DFT results

Q: What does DFT-LDA give for CdI2-type nickel(IV) oxide (-0.8% [11̄00] uniaxial strain) (remark: doubtful: it relaxed to a cell whose proportions differ from the given one's by over 8%)?
A: The lowest zone-center optical phonon frequency (negative if imaginary) is 512.3 1/cm.

Task: estimate the PET-OMat-S (machine-learned potential) result for LiMgTlO₃ (lithium magnesium thallium oxide) (space group Imm2, no. 44).
Answer: lowest zone-center optical phonon frequency (negative if imaginary) 100.8 1/cm, lattice thermal conductivity (κxx + κyy + κzz)/3 at 300 K 4.749 W m⁻¹ K⁻¹ and mean κ_lat of the monoisotopic crystal at T = 300 K 4.760 W m⁻¹ K⁻¹

Q: What does optPBE-vdW give for 1T-NbSe2 (space group P-3m1) (+1.5% uniaxial strain along [1-100])?
A: The lowest zone-center optical phonon frequency (negative if imaginary) is 142.2 1/cm.

Q: What does DFT (PBEsol) give for CdMgTe₂ (cadmium magnesium telluride) (space group P4/mmm, no. 123)?
A: The lowest zone-center optical phonon frequency (negative if imaginary) is 31.49 1/cm.

Task: estimate the DFT (PBEsol) result for InAl3As4 (space group P-43m).
Answer: lowest zone-center optical phonon frequency (negative if imaginary) 66.20 1/cm, lattice thermal conductivity (κxx + κyy + κzz)/3 at 300 K 23.33 W m⁻¹ K⁻¹ and mean κ_lat of the monoisotopic crystal at T = 300 K 23.37 W m⁻¹ K⁻¹

Task: estimate the r2SCAN meta-GGA result for SrMgNI (space group P6₃mc, no. 186).
Answer: lowest zone-center optical phonon frequency (negative if imaginary) 28.64 1/cm

Task: estimate the PET-OMAD-S (machine-learned potential) result for Ga₃AlSb₃As (space group Cm, no. 8).
Answer: lowest zone-center optical phonon frequency (negative if imaginary) 46.79 1/cm

Q: What does optPBE-vdW give for GeBi₂Te₄ (space group R3̄m, no. 166) (-1.5% [0001] uniaxial strain)?
A: The lowest zone-center optical phonon frequency (negative if imaginary) is 15.47 1/cm.

Task: estimate the DFT (PBEsol) result for Rb4BiAsSb4 (space group Fmm2) (remark: doubtful: it relaxed to a cell whose proportions differ from the given one's by over 8%).
Answer: lowest zone-center optical phonon frequency (negative if imaginary) 22.87 1/cm

Q: What does PET-OMAD-S (machine-learned potential) give for HfFeGa₅ intermetallic (space group P4/mmm, no. 123)?
A: The lowest zone-center optical phonon frequency (negative if imaginary) is 84.39 1/cm.

Task: estimate the SevenNet-l3i5 (machine-learned potential) result for TaFe₃Ni₂ intermetallic (space group Fmm2, no. 42) (remark: doubtful: it relaxed to a cell whose proportions differ from the given one's by over 8%).
Answer: lowest zone-center optical phonon frequency (negative if imaginary) 75.66 1/cm

Q: What does DFT (PBEsol) give for RbGaPH (space group P6₃mc, no. 186)?
A: The lowest zone-center optical phonon frequency (negative if imaginary) is 59.18 1/cm, the direction-averaged optical dielectric constant is 6.600, the directionally averaged long-wavelength refractive index is 2.569 and the birefringence (ne − no) is -0.532.

Task: estimate the r2SCAN meta-GGA result for Be₂STe (space group I4̄2d, no. 122) (ε_biax = +1.2% in the (001) plane).
Answer: lowest zone-center optical phonon frequency (negative if imaginary) 126.7 1/cm, direction-averaged optical dielectric constant 6.142, directionally averaged long-wavelength refractive index 2.478 and birefringence (ne − no) -0.011

Q: What does PET-MAD-S 1.6 (machine-learned potential) give for In₂Ga₂Sb₃As (space group P3m1, no. 156) (ε_biax = -3% in the (0001) plane)?
A: The lowest zone-center optical phonon frequency (negative if imaginary) is 29.29 1/cm.

Task: estimate the r2SCAN meta-GGA result for RuPt (space group P4/mmm) (on the lattice of CoPt).
Answer: lowest zone-center optical phonon frequency (negative if imaginary) 193.3 1/cm

Task: estimate the r2SCAN meta-GGA result for Ag2FeCuP2O8 (space group P-4).
Answer: lowest zone-center optical phonon frequency (negative if imaginary) 52.50 1/cm

Q: What does GFN1-xTB (tight binding) give for GaAl₂As₃ (gallium aluminum arsenide) (space group C222₁, no. 20)?
A: The lowest zone-center optical phonon frequency (negative if imaginary) is 54.39 1/cm.

Q: What does r2SCAN meta-GGA give for NaGeH (space group P2₁/m, no. 11) (same cell size and shape as NaSnH)?
A: The lowest zone-center optical phonon frequency (negative if imaginary) is 60.71 1/cm.

Q: What does PET-OMat-S (machine-learned potential) give for SbAlB₂P₄ (space group Pm, no. 6) (same cell size and shape as GaAlB₂P₄)?
A: The lowest zone-center optical phonon frequency (negative if imaginary) is 59.08 1/cm.

Q: What does PET-OMat-S (machine-learned potential) give for NbW₂Mo₉ intermetallic (space group Immm, no. 71)?
A: The lowest zone-center optical phonon frequency (negative if imaginary) is 130.5 1/cm.

Task: estimate the DFT (PBEsol) result for BaSrCa2Sb2O (space group I4mm) (-3.6% biaxial strain in the (001) plane, other dimensions held).
Answer: lowest zone-center optical phonon frequency (negative if imaginary) 64.90 1/cm

Task: estimate the r2SCAN meta-GGA result for Cu₂GeSTe₂ (space group Imm2, no. 44).
Answer: lowest zone-center optical phonon frequency (negative if imaginary) 53.90 1/cm

Task: estimate the DFT (PBEsol) result for LiTaSe₂ (lithium tantalum selenide) (space group P6̄m2, no. 187).
Answer: lowest zone-center optical phonon frequency (negative if imaginary) 155.5 1/cm, direction-averaged optical dielectric constant 12.11 and directionally averaged long-wavelength refractive index 3.481

Task: estimate the DFT (PBEsol) result for FrRb₂I₂Br (space group Cm, no. 8).
Answer: lowest zone-center optical phonon frequency (negative if imaginary) 22.29 1/cm, direction-averaged optical dielectric constant 2.849 and directionally averaged long-wavelength refractive index 1.688